DFT results

formula	space group	system	functional	remark	result
SnS<sub>0.75</sub>Se<sub>0.25</sub>	#62	random mixed crystal	r²SCAN+rVV10	-	enthalpy of mixing 3.3 meV per atom; enthalpic interaction parameter 0.036 eV per shared site; ρ<sub>calc</sub> 5.33 g/cm3; relative volume of mixing ΔV<sub>mix</sub>/V<sub>Vegard</sub> 0.4 %
Cs<sub>2</sub>AgVS<sub>4</sub> (001) surface	#70	-	r²SCAN	-	surface energy σ 0.1 J/m2
cubic antiperovskite Ca<sub>3</sub>BiN	-	N<sub>i</sub>, under the most favorable growth conditions for the defect	r²SCAN with HSE06 band edges	-	formation energy with the Fermi level at midgap 2.21 eV
V<sub>2</sub>SbO<sub>6</sub>	#102	-	r²SCAN+U	-	valence-band separation E<sub>v1</sub> − E<sub>v2</sub> within the VBM spin channel 0.74 eV
Cs<sub>2</sub>RbMn<sub>2</sub>F<sub>7</sub>	#139	at T = 300 K	r²SCAN+U	-	median velocity of phonons carrying heat along the best-conducting direction 1.6 km s⁻¹; median heat-carrier lifetime in the most thermally conductive direction 4.9 ps
Cs<sub>4</sub>Au<sub>7</sub>Sn<sub>2</sub>	#166	-	r²SCAN	-	bulk modulus K 39 GPa
NaNi<sub>2</sub>S<sub>3</sub>	#164	-	r²SCAN	-	calculated E<sub>g</sub>^dir 0.62 eV
DyPdAs	Pnma	-	HSE	4f levels left out	calculated E<sub>g</sub> 0.0 eV
SrLaIr<sub>4</sub>Ge<sub>4</sub>	#123	-	r²SCAN	-	maximum ρλ over the transport axes 27.8 ×10⁻¹⁶ Ω m²
ZnNiPtO<sub>4</sub>	#74	at T = 300 K	r²SCAN+U	-	100 × F<sub>cubic</sub>/F<sub>harmonic</sub> at classical thermal displacements 15; percent of heat-carrying phonon scattering due to four-phonon processes 5; percentage of κ<sub>lat</sub> carried by phonon coherences 1
Se<sub>2</sub>O<sub>3</sub>F<sub>2</sub>	#2	-	r²SCAN+rVV10	-	volume per atom 14 Å³ per atom
CaNi<sub>2</sub>Si	#59	-	r²SCAN	-	density of states at the Fermi level 0.34 per eV per atom
SrRh<sub>4</sub>Ge<sub>6</sub>	#121	-	r²SCAN	-	interband imaginary permittivity ε″ at 3 eV 19; interband imaginary permittivity ε″ at 5 eV 9.2
Tl<sub>2</sub>MnGeF<sub>6</sub>	#225	-	r²SCAN+U	-	volume per atom 16 Å³ per atom
NbFeRuAl	#216	-	r²SCAN	-	average phonon frequency ⟨ω⟩ 240 cm-1; first-moment Debye temperature 461 K; widest phononic band gap 31 cm-1; zero-point vibrational energy (ZPVE) 44.7 meV per atom; constant-volume specific heat (Cv, 298 K) 0.320 kJ/(kg K)
Br1 Cl3 Cs1 Re1	Ama2	-	r²SCAN+rVV10	-	electron effective mass for density of states calculations 11 m₀; effective density of states in the conduction band at 300 K 9.1e+20 cm⁻³; spacing of the two lowest CBs 0.00 eV; effective hole mass 42 m₀; hole DOS effective mass 11 m₀; 300 K effective density of valence-band states N<sub>V</sub> 9.6e+20 cm⁻³
Al2Ga2SnO8	C2/m	-	evGW0@r²SCAN	-	calculated E<sub>g</sub> 5.6 eV
AgGa	#187	-	r²SCAN	-	plasma frequency 7.87 eV; √⟨v_F²⟩ 12.7 ×10⁵ m/s; ρ<sub>0</sub> × λ 10.6 ×10⁻¹⁶ Ω m²; min. plasma freq. 7.84 eV; ħω_p (max) 7.89 eV; figure of merit ρλ along the optimal transport axis 10.5 ×10⁻¹⁶ Ω m²
4H-SiC covered by a-Hf<sub>0.7</sub>In<sub>0.3</sub>O<sub>1.85</sub>	-	-	dielectric-dependent PBE0	a learned potential made the glass	calculated insulator band gap 4.877 eV
Rb2HfBr4Cl2	C2/m	-	r²SCAN+rVV10	-	principal component of the electric field gradient at the rubidium site -0.62 ×10²¹ V/m²; (V<sub>xx</sub> − V<sub>yy</sub>)/V<sub>zz</sub> at the Rb site 0.50; Rb quadrupolar coupling constant C<sub>Q</sub> (absolute value) 2.00 MHz; frequency of the uppermost Rb NQR line 1.04 MHz; principal component of the electric field gradient at the hafnium site -12.3 ×10²¹ V/m²; (V<sub>xx</sub> − V<sub>yy</sub>)/V<sub>zz</sub> at the Hf site 0.08
Sr6Sb2ON	Fm-3m	-	r²SCAN+rVV10	-	plasma frequency 2.70 eV; √⟨v_F²⟩ 5.91 ×10⁵ m/s; ρ<sub>0</sub> × λ 40.6 ×10⁻¹⁶ Ω m²
CrCoP (001) surface	#62	t<sub>film</sub> = 9.9 Å	GGA-PBEsol	-	mean nearest-neighbour (NN) spacing 2.223 Å; film thickness measured between the outermost atomic centers 8.598 Å; shortest interatomic distance 2.148 Å
NaTlTiF<sub>6</sub>	#149	-	r²SCAN shifted to the HSE06 gap	-	direct absorption onset at α = 1 μm⁻¹ 5.10 eV; calculated absorption threshold measured from the band-gap energy 0.13 eV; direct absorption onset at α = 10 μm⁻¹ 5.25 eV; direct-transition absorption coefficient α(589 nm) 0.00 per μm; photovoltaic efficiency limit of a 0.5 μm film from direct optical transitions 0.0 %
V3Ir2Pt3	Immm	193Ir Mössbauer spectrum	r²SCAN	-	isomer shift at Ir nuclei with respect to a metallic Ir absorber 0.68 mm/s